First-principles data

[DFT (r2SCAN)] intermetallic V₂IrPt₅ in Amm2: magnetisation = 0.074 T, spin polarisation at Fermi level = 21 %
[DFT (r2SCAN)] intermetallic Sc₆In₃Ga in P2₁/m: magnetisation = 0.14 T, spin polarisation at Fermi level = 27 %